Crystal & Space group & System & Functional & Remark & Result \\
\hline
Ca$_2$ScTaO$_6$ & P2$_1$/m & (10$\bar{1}$)-oriented surface, top layer CaO$_2$, then Ca & r2SCAN & - & outward relaxation of surface Ca atoms relative to the slab center -0.19 Å; outward relaxation of surface O atoms relative to the slab center -0.03 Å \\
germanium-antimony-tellurium glass (22 at.% Ge, 43 at.% Sb and 35 at.% Te) & - & - & r2SCAN+rVV10 & a learned potential made the glass; this method failed its lab check; its conductivities tend to be low & k$_{AF}$ (T = 300 K) 0.161 W/m·K; α(300 K) 0.129 mm²/s \\
TiFeSb & F-43m & - & r2SCAN & - & average on-site force constant of Ti 106 N/m; average on-site force constant of Fe 166 N/m; average on-site force constant of Sb 167 N/m \\
Cu$_2$InGaSe$_4$ & I$\bar{4}$ & - & r2SCAN & - & average partial charge on copper by Bader partitioning 0.42 e; average partial charge on indium by Bader partitioning 1.12 e; average partial charge on gallium by Bader partitioning 1.05 e; average partial charge on selenium by Bader partitioning -0.75 e \\
BaMgPd$_2$In$_4$ & Amm2 & - & r2SCAN & - & plasma energy ħω_p 4.10 eV; root mean square (RMS) electron velocity on the Fermi surface 7.12 ×10⁵ m/s; ρ$_0$ × λ 22.3 ×10⁻¹⁶ Ω m²; minimum plasma energy ħω_p 3.49 eV; maximum plasma frequency 4.71 eV; ρ × λ (best axis) 16.8 ×10⁻¹⁶ Ω m² \\
CeY2NpO8 & Pmmm & - & HSE06 & - & computed E$_g$^dir 2.20 eV \\
SmSF & P4/nmm & electrons as charge carriers & r2SCAN with spin–orbit coupling & - & peak τ-scaled power factor σS²/τ at 300 K 3.1 ×10¹⁰ W/(m K² s); peak τ-scaled power factor σS²/τ at 600 K 8.7 ×10¹⁰ W/(m K² s); peak τ-scaled power factor σS²/τ at 900 K 16 ×10¹⁰ W/(m K² s) \\
HfRhAu2 & P4/nmm & - & r2SCAN & - & 5d-projected electron count per Hf site in the occupied bands 2.9; centroid of the occupied Hf 5d PDOS (E$_F$ = 0) -3.14 eV; 4d-projected electron count per Rh site in the occupied bands 8.3; centroid of the occupied Rh 4d PDOS (E$_F$ = 0) -2.58 eV; 5d-projected electron count per Au site in the occupied bands 9.6; centroid of the occupied Au 5d PDOS (E$_F$ = 0) -5.00 eV \\
Li$_2$SrGeS$_4$ & I$\bar{4}$2m & S vacancy defect & r2SCAN with HSE06 band edges & further charges may be stable & transition level ε(+2/+1) measured from the VBM 0.90 eV; transition level ε(+2/+1) measured down from the CBM 2.34 eV; transition level ε(+1/0) measured from the VBM 1.11 eV; transition level ε(+1/0) measured down from the CBM 2.13 eV \\
Li$_{20}$Si$_3$P$_3$S$_{23}$Cl & Pm & - & r2SCAN & - & average partial charge on lithium by Bader partitioning 0.90 e; average partial charge on silicon by Bader partitioning 2.70 e; average partial charge on phosphorus by Bader partitioning 1.55 e; average partial charge on sulfur by Bader partitioning -1.30 e; average partial charge on chlorine by Bader partitioning -0.86 e \\
monoclinic HfO$_2$ & P2$_1$/c & Sr-for-Hf substitution next to a Ti-for-Hf substitution & r2SCAN & - & association energy for Sr$_\text{Hf}$[-2] + Ti$_\text{Hf}$[0] ⇌ (Sr$_\text{Hf}$-Ti$_\text{Hf}$)[-2] (positive means attraction) 0.42 eV; association energy for Sr$_\text{Hf}$[-2] + Ti$_\text{Hf}$[-1] ⇌ (Sr$_\text{Hf}$-Ti$_\text{Hf}$)[-3] (positive means attraction) -0.20 eV \\
Ca4AsSe2Cl & I4/mmm & - & PBEsol & - & polycrystalline shear modulus in the Voigt-Reuss-Hill approximation 30.94 GPa; VRH-averaged elastic modulus E 75.84 GPa; c$_{11}$ 114.2 GPa; c$_{12}$ 17.77 GPa; c$_{13}$ 17.82 GPa; c$_{33}$ 83.35 GPa \\